Calculated properties

Calculations on Cd substituting for Ge (site 1 of 2) in Ge (P43212) (1 in 48) with rVV10 (remark: doubtful: it includes the strain energy of another functional's geometry) yield a ΔE_sub of 1.16 eV.